Within PBEsol+DMFT, hexagonal tantalum niobium carbide TaNbC$_2$ in #187 (P = 5 GPa) is found to have an electronic heat capacity coefficient γ of 3.436 mJ/(mol K²).